Simulation summary

Fe$_7$Co (space group C2/m, No. 12) by r2SCAN + spin-orbit coupling -> orbital magnetic moment of cobalt with spins along [0.15 0 1] 0.064 Bohr magnetons
MoRh2Zn (space group I4/mmm) by PET-OMAD-S (machine-learned potential) -> ΔH$_f$ -0.21 eV/atom
PtAuAs$_2$ (space group P$\bar{3}$m1, No. 164) by PET-OMat-S (machine-learned potential) -> ΔH$_f$ -0.10 eV/atom
La$_3$In$_2$(0 1 0) surface (space group Immm, No. 71), film thickness 11.1 Å by MACE-MPA-0 (machine-learned potential) -> γ$_{surf}$ 0.80 J/m2
MnSnF6 (space group R-3), (10-14) surface, ending in F over F by r2SCAN+U -> atom-projected moment m of the Mn atoms closest to the surface 4.09 Bohr magnetons
CsCl-type LiTl(110) on top of orthorhombic LaScO$_3$(001) by r2SCAN+rVV10 (remark: this method failed a lab check: work of separation) -> interfacial work of separation 1.23 J/m2
Cd$_5$BeS$_4$Se$_2$ (space group Pmm2, No. 25) by SevenNet-0 (machine-learned potential) -> V/N 25.1 Å^3/atom
C$_3$H$_{10}$Br$_3$HgN (space group P2$_1$/c, No. 14) by r2SCAN+rVV10 -> hydrostatic pressure coefficient of the energy gap -55.2 meV/GPa, calculated V(dE_g/dV) 0.61 eV, calculated hydrostatic deformation potential of the lowest direct gap (dE/d ln V) 0.36 eV, bulk modulus of elasticity 11.0 GPa
C$_8$H$_{20}$Cl$_4$CuN$_2$O$_4$ (space group P2$_1$/c, No. 14) by r2SCAN+rVV10 shifted to the HSE06 gap -> long-wavelength refractive index 1.65, ε$_∞$ 2.74, 589 nm refractive index 1.70, optical birefringence (λ → ∞) 0.045, optical birefringence at 589 nm 0.069, Abbe number 16
Y3Pt3Zn (space group Cmcm) by r2SCAN meta-GGA -> CIELAB lightness 79, a* 1, b* 13, C*$_{ab}$ 13
CaY$_2$Se$_4$ (space group Cmcm, No. 63) by r2SCAN meta-GGA -> r2SCAN-calculated gap in the absence of spin-orbit effects 1.32 eV
NiCrO$_3$(10$\bar{1}$4) surface (space group R$\bar{3}$, No. 148) by r2SCAN meta-GGA -> γ$_{surf}$ 1.16 J/m2
MgCu$_2$Au (space group Pmmn, No. 59) by r2SCAN meta-GGA -> interband ε$_2$ at 0.5 eV 51, interband ε$_2$ at 0.75 eV 48, interband ε$_2$ at 1 eV 36, interband ε$_2$ at 1.25 eV 16, interband ε$_2$ at 1.5 eV 12, interband ε$_2$ at 2 eV 9.0
Li$_2$NiO$_3$ (space group C2/m, No. 12) by r2SCAN+U + spin-orbit coupling -> thermopower S (undoped, T = 900 K) -375 uV/K
MgAgAs-type LuNiSb, free carriers (electrons) by r2SCAN + spin-orbit coupling (remark: The undoped crystal's own electrons and holes change the coefficient by 10 μV/K or more up to 10¹⁸ per cm³ at 300 K, up to 10¹⁹ at 600 K and up to 10²⁰ at 900 K, and the second set's often at heavier doping and lower temperature too. Those values, of which some even have their sign reversed, hang on the gap, and on giving electrons and holes the same relaxation time. HSE06 gives these bands a gap of 0.31 eV) -> Seebeck coefficient S at T = 300 K and doping concentration 1e+18 cm⁻³ -553 uV/K, Seebeck coefficient S at T = 300 K and doping concentration 1e+19 cm⁻³ -406 uV/K, Seebeck coefficient S at T = 300 K and doping concentration 1e+20 cm⁻³ -212 uV/K, Seebeck coefficient S at T = 300 K and doping concentration 1e+21 cm⁻³ -59 uV/K
Rb$_2$NpO$_4$(O$_2$) (space group Immm, No. 71) by HSE06 hybrid DFT -> largest sphere-integrated O moment magnitude 0.32 Bohr magnetons
TiTeSe (space group P2$_1$/m, No. 11) by r2SCAN+rVV10 -> V/N 25.2 Å^3/atom
TiIr$_2$ (space group Cmmm, No. 65) by r2SCAN meta-GGA -> reflection dip wavelength λ$_{dip}$ 720 nm, reflectance at the dip minimum 54 %
SrMg$_3$Ge$_2$ (space group C2/m, No. 12) by r2SCAN meta-GGA -> minimum magnesium–germanium bond distance d$_{min}$ 2.65 Å, minimum strontium–germanium bond distance d$_{min}$ 3.34 Å
Mg$_6$InGa$_5$ (space group Immm, No. 71) by r2SCAN meta-GGA -> ⟨q$_{Bader}$⟩(Mg) 1.50 e, ⟨q$_{Bader}$⟩(In) -1.33 e, ⟨q$_{Bader}$⟩(Ga) -1.54 e
NiAu$_7$ (space group Fm$\bar{3}$m, No. 225) by DFT (PBEsol) -> lowest optical phonon frequency at Γ (imaginary shown as negative) 39.85 cm⁻¹, λ$_{ep}$ 0.165, mean free path l$_e$ of conduction electrons at 300 K 24.78 nm
ZrMnIr (space group Imma, No. 74), -0.75% biaxial strain parallel to (001) by DFT (PBEsol) -> magnetization M 0.00 μ_B/atom
ordered Ti$_{1.5}$Zr$_{1.5}$Au (space group R32, No. 155), keeping the Ti$_3$Nb$_3$Au$_2$ lattice by HSE06 hybrid DFT -> density of states within about 0.2 eV of the Fermi energy 0.537 states/eV per atom
PtCuZn$_6$ (space group R$\bar{3}$m, No. 166) by r2SCAN meta-GGA -> V/N 13.6 Å^3/atom